Calculated properties

formula; symmetry; case; functional; result; observed
tetragonal SnSe; I4/mmm, #139; -; WC; N(E) within ~0.2 eV of EF 0.127 states/eV per atom; -
rhombohedral Ca2Pd3Cu; R-3m, #166; -; DFT (PBEsol); "N(E) within ~0.2 eV of EF 0.412 states/eV per atom; isotropic shear modulus μ (Hill approximation) 42.67 GPa; E_Hill 112.3 GPa; c11 170.9 GPa; c12 73.08 GPa; c13 64.29 GPa"; -
rhombohedral In3GaTe6; R3, #146; -; TASK; N(E) within ~0.2 eV of EF 0.122 states/eV per atom; -
tetragonal HfPdAu; I4mm, #107; -; BEEF-vdW; "N(E) within ~0.2 eV of EF 0.379 states/eV per atom; average vF 5.521 10⁵ m/s"; -
orthorhombic Ti5Pb3; Cmmm, #65; -; optB88-vdW; N(E) within ~0.2 eV of EF 1.155 states/eV per atom; -
rhombohedral Ta2V3Co; R-3m, #166; -; r2SCAN+rVV10; N(E) within ~0.2 eV of EF 1.131 states/eV per atom; -
orthorhombic W3Rh5; Amm2, #38; 3 GPa; DFT (LDA); N(E) within ~0.2 eV of EF 0.793 states/eV per atom; -
tetragonal WCr8; I4/mmm, #139; (110) face, t_film = 12.1 Å; WC; N(E) within ~0.2 eV of EF 0.937 states/eV per atom; -
rhombohedral MgSn4Se5; R-3m, #166; -; vdW-DF-C09; N(E) within ~0.2 eV of EF 0.024 states/eV per atom; -
orthorhombic Sr2CaAu; Amm2, #38; -; r2SCAN+SOC; "N(E) within ~0.2 eV of EF 0.675 states/eV per atom; average vF 3.655 10⁵ m/s"; -
tetragonal SrAu2Si2; I4/mmm, #139; -; DFT (r2SCAN); N(E) within ~0.2 eV of EF 0.292 states/eV per atom; -
hexagonal HfSc2B6; P6/mmm, #191; -; OFR2; N(E) within ~0.2 eV of EF 0.222 states/eV per atom; -
SrRuO3; I4/mcm; -; r2SCAN+rVV10; "N(E) within ~0.2 eV of EF 0.249 states/eV per atom; spin polarisation near the Fermi level -85.82 %; largest on-site spin moment 1.431 μ_B"; SrRuO3 (perovskite, Pnma): ordered moment = 1.4 μB (for Ru, neutron diffraction)
trigonal Ti3TaGa2C2; P3m1, #156; -; BLYP; N(E) within ~0.2 eV of EF 0.414 states/eV per atom; -
NbCrIr6; P4/mmm; -; LDA+SOC; "N(E) within ~0.2 eV of EF 0.737 states/eV per atom; largest on-site spin moment 1.440 μ_B; maximum absolute local orbital moment 0.021 μ_B"; -
Ni3CuAl2; P3m1; +2.4% biaxial strain in the (11-20) plane, other dimensions held; HISS; "N(E) within ~0.2 eV of EF 0.368 states/eV per atom; strain-induced change in total energy 14.43 meV/atom; mean in-plane normal stress in the tension-positive convention 7.526 GPa"; -
TiTa5Al2; P-4m2; on the lattice of TiMo5Al2; DFT (r2SCAN); N(E) within ~0.2 eV of EF 1.141 states/eV per atom; -
monoclinic SrRh2Bi2; P2_1/m, #11; (010) face, t_film = 7.1 Å; DFT (r2SCAN); N(E) within ~0.2 eV of EF 0.650 states/eV per atom; -
rhombohedral Ti2AlC; R3m, #160; -; MS2; "N(E) within ~0.2 eV of EF 0.352 states/eV per atom; average vF 4.154 10⁵ m/s; ΔE relative to P63/mmc 32.09 meV/atom"; -
orthorhombic MgTiCdGa; Pmmm, #47; -; DFT (LDA); "N(E) within ~0.2 eV of EF 0.461 states/eV per atom; average vF 4.321 10⁵ m/s"; -
tetragonal SrAu2Sn2; I4/mmm, #139; lattice fixed to that of SrAu2Al2; WC; N(E) within ~0.2 eV of EF 0.371 states/eV per atom; -
HfV3P2; I4mm; +1.5% biaxial strain in the (110) plane, other dimensions held; HISS; "N(E) within ~0.2 eV of EF 0.422 states/eV per atom; strain-induced change in total energy 10.26 meV/atom; mean in-plane normal stress in the tension-positive convention 7.652 GPa"; -
tetragonal Pb2RuTaO6; P4/mmm, #123; 5 GPa; DFT (r2SCAN); "N(E) within ~0.2 eV of EF 0.210 states/eV per atom; spin polarisation near the Fermi level -92.84 %; largest on-site spin moment 0.771 μ_B"; -
triclinic Hg3Sb2I2; P-1, #2; -; HSE06+D3(BJ); N(E) within ~0.2 eV of EF 0.076 states/eV per atom; -